DFT results

compound, space group, theory, HSE06 hole complexity factor, smallest principal hole effective mass (HSE06) [m₀], largest principal hole effective mass (HSE06) [m₀], minimum vertical separation between the two highest valence bands near the VBM (HSE06) [eV], assured valence-band Fermi surface complexity factor N_v*K* from HSE06, "assured m*_DOS,h (HSE06) [m₀]"
Al1 As8 In7, #216, DFT-HSE06, 1.9, 0.49, 0.49, 0.00, 1.9, 0.75
As1 Mg9 N3 Sb2, #123, DFT-HSE06, 1.3, 0.29, 0.88, 0.04, 1.3, 0.44
O1 S1 Si1, #20, DFT-HSE06, 1.2, 1.23, 8.26, 0.20, 1.2, 2.54